Na4Sc3Se8Y (R-3m) / r2SCAN shifted to the HSE06 gap / n_o(589 nm): 2.75 / refractive index n_c at 589 nm: 2.48
Mg2SiTe4 (Pnma) / r2SCAN+rVV10 shifted to the HSE06 gap / n_a(589 nm): 3.04 / b-axis refractive index at 589 nm: 2.99 / refractive index n_c at 589 nm: 3.17
BaEu2F8 (C2/m) / r2SCAN shifted to the HSE06 gap / refractive index n for 589 nm light polarised at 31° to the c axis: 1.51 / n (λ = 589 nm, E at 20° to a): 1.53 / b-axis refractive index at 589 nm: 1.53
AtMgNaNiO6 (P312) / r2SCAN+U shifted to the HSE06 gap / n_o(589 nm): 2.07 / refractive index n_c at 589 nm: 1.80